First-principles data

formula  symmetry  theory  states at the Fermi level [per eV per atom]
Ca<sub>2</sub>Ir<sub>4</sub>Ga<sub>3</sub>Ge  P-4m2, No. 115  r2SCAN  0.39
TiNb<sub>6</sub>Au  Amm2, No. 38  r2SCAN  0.77
Sr<sub>2</sub>MgZn<sub>2</sub>  P4/mbm, No. 127  r2SCAN  0.87
LaPt<sub>4</sub>Al  Cmmm, No. 65  r2SCAN  0.28